DFT results

Compound, Space group, Theory, Result
AgO3Ta, R-3c, evGW0 from r2SCAN, lowest direct quasiparticle bandgap at the evGW₀ level 4.09 eV
K2S5Th2, Cmce, r2SCAN+rVV10, electron density-of-states effective mass 1.2 mₑ; CB effective density of states at room temperature 3.5e+19 per cm³; spacing of the two lowest CBs 1.10 eV; effective mass of holes 1.1 mₑ; DOS effective mass m*_DOS (holes) 3.1 mₑ; valence band effective density of states N_v at room temperature 1.4e+20 per cm³